First-principles data

Calculations on GeN₂OSi (P2₁) with DFT (r2SCAN) yield a volume of the unit cell (Z = 2) of 127.9 Å³.